Calculated properties

- CrO$_5$P (Cc): r2SCAN+U E above hull 42 meV/atom, density ρ 2.90 g cm⁻³
- UY$_3$Tl$_3$Te$_8$ (R$\bar{3}$m): r2SCAN+rVV10 E above hull 31 meV/atom, cohesive energy per atom 4.25 eV atom⁻¹, density ρ 6.56 g cm⁻³, formation energy with SOC -1.139 eV atom⁻¹
- FeAs$_2$O (Pmc2$_1$): r2SCAN+rVV10 E above hull 327 meV/atom, cohesive energy per atom 3.91 eV atom⁻¹, density ρ 4.83 g cm⁻³
- TlFrCl$_2$ (R$\bar{3}$m): r2SCAN+rVV10 E above hull 54 meV/atom, density ρ 5.50 g cm⁻³, formation energy with SOC -1.642 eV atom⁻¹
- SnCuNd$_3$Se$_7$ (P6$_3$): r2SCAN+rVV10 (remark: 4f levels left out) E above hull 0.0 meV/atom, density ρ 6.40 g cm⁻³, formation energy with SOC -1.548 eV atom⁻¹ [measured: density = 6.4953 g/cm³ (hexagonal, calculated from lattice parameters)]
- Ga2TeS2 (I41md): r2SCAN+rVV10 E above hull 0.0 meV/atom, cohesive energy per atom 3.63 eV atom⁻¹, density ρ 4.34 g cm⁻³, formation energy with SOC -0.687 eV atom⁻¹
- HfCuRbTe$_2$Se (Cmcm): r2SCAN+rVV10 E above hull 8 meV/atom, cohesive energy per atom 4.25 eV atom⁻¹, density ρ 6.61 g cm⁻³, formation energy with SOC -1.021 eV atom⁻¹
- CdGa4Sb4S (R3m): r2SCAN+rVV10 E above hull 8 meV/atom, cohesive energy per atom 3.09 eV atom⁻¹, density ρ 5.44 g cm⁻³, formation energy with SOC -0.313 eV atom⁻¹
- FeYTlCl$_6$ (C2): r2SCAN+U+rVV10 E above hull 41 meV/atom, density ρ 3.56 g cm⁻³, formation energy with SOC -1.791 eV atom⁻¹
- MnCuRbCl$_5$ (C2/c): r2SCAN+U+rVV10 E above hull 60 meV/atom, density ρ 3.12 g cm⁻³
- MnGe$_2$F$_6$ (P2$_1$/c): r2SCAN+U E above hull 44 meV/atom, density ρ 3.50 g cm⁻³
- CrY$_2$K$_3$Se$_6$ (C2/m): r2SCAN+rVV10 E above hull 43 meV/atom, cohesive energy per atom 4.32 eV atom⁻¹, density ρ 4.23 g cm⁻³
- Fe21O23 (P1): r2SCAN+U E above hull 42 meV/atom, density ρ 5.56 g cm⁻³
- AgCaPO$_4$ (Cmcm): r2SCAN E above hull 21 meV/atom, cohesive energy per atom 5.21 eV atom⁻¹, density ρ 4.49 g cm⁻³
- Bi$_2$GeTe$_4$ (R$\bar{3}$m): r2SCAN+rVV10 E above hull 22 meV/atom, cohesive energy per atom 2.93 eV atom⁻¹, density ρ 7.31 g cm⁻³, formation energy with SOC -0.139 eV atom⁻¹ [measured: density = 7.512 g/cm³ (trigonal, calculated from X-ray cell), formation enthalpy = -114 kJ/mol]
- SnMnRb$_2$S$_4$ (I$\bar{4}$): r2SCAN+rVV10 E above hull 21 meV/atom, cohesive energy per atom 3.72 eV atom⁻¹, density ρ 3.45 g cm⁻³, formation energy with SOC -1.102 eV atom⁻¹
- Sn$_2$MnPbCl$_8$ (P$\bar{1}$): r2SCAN+U+rVV10 E above hull 62 meV/atom, density ρ 3.88 g cm⁻³, formation energy with SOC -1.234 eV atom⁻¹
- UOBr$_3$ (P4$_2$/mnm): r2SCAN+rVV10 E above hull 6 meV/atom, cohesive energy per atom 4.68 eV atom⁻¹, density ρ 5.52 g cm⁻³, formation energy with SOC -2.048 eV atom⁻¹ [measured: UOBr3 (phase not stated): formation enthalpy = -236 kcal/mol (298 K)]
- CdAg$_2$GeCl$_6$ (R3): r2SCAN+rVV10 E above hull 64 meV/atom, cohesive energy per atom 2.90 eV atom⁻¹, density ρ 4.28 g cm⁻³
- La2NTe (Cccm): r2SCAN+rVV10 E above hull 24 meV/atom, cohesive energy per atom 5.67 eV atom⁻¹, density ρ 6.14 g cm⁻³, formation energy with SOC -1.729 eV atom⁻¹
- URb$_3$F$_8$ (I4/mmm): r2SCAN+U E above hull 0.0 meV/atom, density ρ 4.65 g cm⁻³
- PuIn$_2$KBr$_6$ (R3): r2SCAN+U E above hull 31 meV/atom, density ρ 4.20 g cm⁻³
- ZnBa$_2$Si$_2$O$_7$ (C2/c): r2SCAN E above hull 0.0 meV/atom, cohesive energy per atom 5.90 eV atom⁻¹, density ρ 4.72 g cm⁻³ [measured: ZnBa2Si2O7 (C2/c): density = 4.75 g/cm³ (Eu-doped)]
- BeHgSe$_2$ (Pna2$_1$): r2SCAN E above hull 30 meV/atom, cohesive energy per atom 2.90 eV atom⁻¹, density ρ 6.81 g cm⁻³, formation energy with SOC -0.577 eV atom⁻¹
- C$_{28}$H$_{24}$N$_6$NiO$_4$S$_4$ (P$\bar{1}$): r2SCAN+rVV10 E above hull 255 meV/atom, cohesive energy per atom 5.01 eV atom⁻¹, density ρ 1.61 g cm⁻³
- SnSeS (Pmn21): r2SCAN+rVV10 E above hull 8 meV/atom, cohesive energy per atom 3.56 eV atom⁻¹, density ρ 5.12 g cm⁻³, formation energy with SOC -0.469 eV atom⁻¹
- O3-type CrNaS$_2$: r2SCAN E above hull 0.0 meV/atom, cohesive energy per atom 3.89 eV atom⁻¹, density ρ 3.23 g cm⁻³ [measured: density = 3.3 g/cm³ (caswellsilverite, calculated from cell, X-ray)]
- PaAlBaO$_5$ (C2/c): r2SCAN E above hull 63 meV/atom, cohesive energy per atom 6.80 eV atom⁻¹, density ρ 6.08 g cm⁻³, formation energy with SOC -3.541 eV atom⁻¹
- V$_5$CaO$_7$ (P2$_1$/c): r2SCAN+U E above hull 17 meV/atom, density ρ 4.99 g cm⁻³
- Np$_3$Ba$_4$KO$_{12}$ (R$\bar{3}$): r2SCAN+U E above hull 2 meV/atom, density ρ 7.16 g cm⁻³
- PaZn$_2$Br$_8$ (C2/m): r2SCAN+rVV10 E above hull 62 meV/atom, cohesive energy per atom 3.26 eV atom⁻¹, density ρ 4.18 g cm⁻³, formation energy with SOC -1.253 eV atom⁻¹
- scheelite-type ReAgO$_4$: r2SCAN E above hull 0.0 meV/atom, cohesive energy per atom 5.04 eV atom⁻¹, density ρ 7.13 g cm⁻³, formation energy with SOC -1.401 eV atom⁻¹ [measured: density = 6.933 g/cm³, formation enthalpy = -736.38 kJ/mol]